Computed values

We ran r²SCAN+rVV10 on LaAlBi2 (space group P6/mmm, #191) and found that its reflectivity for light of wavelength 450 nm is 51 %, its reflectivity for light of wavelength 550 nm is 51 %, its reflectivity for light of wavelength 633 nm is 55 % and its reflectivity for light of wavelength 650 nm is 55 %.

When Cu5Ga3 (space group Cmcm) is calculated with r2SCAN, the reflectivity for light of wavelength 450 nm is 66 %, the reflectivity for light of wavelength 550 nm is 70 %, the reflectivity for light of wavelength 633 nm is 70 % and the reflectivity for light of wavelength 650 nm is 70 %.

When Rh5B2 (space group C2/c, #15) is calculated with r2SCAN, the reflectivity for light of wavelength 450 nm is 60 %, the reflectivity for light of wavelength 550 nm is 63 %, the reflectivity for light of wavelength 633 nm is 67 % and the reflectivity for light of wavelength 650 nm is 68 %.

When Sc4Ga5Si2 (space group P2/m, #10) is calculated with r2SCAN, the reflectivity for light of wavelength 450 nm is 55 %, the reflectivity for light of wavelength 550 nm is 52 %, the reflectivity for light of wavelength 633 nm is 53 % and the reflectivity for light of wavelength 650 nm is 53 %.

When Pd4CuAg4 (space group I4/mmm) is calculated with r2SCAN, the reflectivity for light of wavelength 450 nm is 51 %, the reflectivity for light of wavelength 550 nm is 57 %, the reflectivity for light of wavelength 633 nm is 60 % and the reflectivity for light of wavelength 650 nm is 61 %.

We ran r2SCAN on La3Al2Si4 (space group C2/m, #12) and found that its reflectivity for light of wavelength 450 nm is 40 %, its reflectivity for light of wavelength 550 nm is 50 %, its reflectivity for light of wavelength 633 nm is 58 % and its reflectivity for light of wavelength 650 nm is 59 %.

When Au5In2Al (space group Cm, #8) is calculated with r2SCAN, the reflectivity for light of wavelength 450 nm is 68 %, the reflectivity for light of wavelength 550 nm is 74 %, the reflectivity for light of wavelength 633 nm is 74 % and the reflectivity for light of wavelength 650 nm is 74 %.

We ran r2SCAN on La2Rh4In3 (space group Cmce, #64) and found that its reflectivity for light of wavelength 450 nm is 48 %, its reflectivity for light of wavelength 550 nm is 52 %, its reflectivity for light of wavelength 633 nm is 54 % and its reflectivity for light of wavelength 650 nm is 54 %.

We ran r2SCAN on Ag2Au3Zn2 (space group Immm, #71) and found that its reflectivity for light of wavelength 450 nm is 61 %, its reflectivity for light of wavelength 550 nm is 66 %, its reflectivity for light of wavelength 633 nm is 76 % and its reflectivity for light of wavelength 650 nm is 76 %.

We ran r2SCAN on MoZn7 (space group Fm-3m) and found that its reflectivity for light of wavelength 450 nm is 57 %, its reflectivity for light of wavelength 550 nm is 49 %, its reflectivity for light of wavelength 633 nm is 45 % and its reflectivity for light of wavelength 650 nm is 45 %.

We ran r2SCAN on TaRu6In5 (space group Cmmm, #65) and found that its reflectivity for light of wavelength 450 nm is 49 %, its reflectivity for light of wavelength 550 nm is 47 %, its reflectivity for light of wavelength 633 nm is 46 % and its reflectivity for light of wavelength 650 nm is 45 %.

We ran r2SCAN on Y3Mg3AuAl2 (space group P-62m) and found that its reflectivity for light of wavelength 450 nm is 53 %, its reflectivity for light of wavelength 550 nm is 65 %, its reflectivity for light of wavelength 633 nm is 63 % and its reflectivity for light of wavelength 650 nm is 63 %.

When Y4In3Ga (space group P4/mmm, #123) is calculated with r2SCAN, the reflectivity for light of wavelength 450 nm is 63 %, the reflectivity for light of wavelength 550 nm is 60 %, the reflectivity for light of wavelength 633 nm is 60 % and the reflectivity for light of wavelength 650 nm is 60 %.

When SmScSi (space group I4/mmm, #139) is calculated with r2SCAN, the reflectivity for light of wavelength 450 nm is 46 %, the reflectivity for light of wavelength 550 nm is 48 %, the reflectivity for light of wavelength 633 nm is 52 % and the reflectivity for light of wavelength 650 nm is 52 %.

When SrCaPdAu (space group Amm2, #38) is calculated with r2SCAN, the reflectivity for light of wavelength 450 nm is 49 %, the reflectivity for light of wavelength 550 nm is 54 %, the reflectivity for light of wavelength 633 nm is 59 % and the reflectivity for light of wavelength 650 nm is 58 %.

When VCoNi2 (space group I-4m2, #119) is calculated with r2SCAN, the reflectivity for light of wavelength 450 nm is 72 %, the reflectivity for light of wavelength 550 nm is 65 %, the reflectivity for light of wavelength 633 nm is 65 % and the reflectivity for light of wavelength 650 nm is 66 %.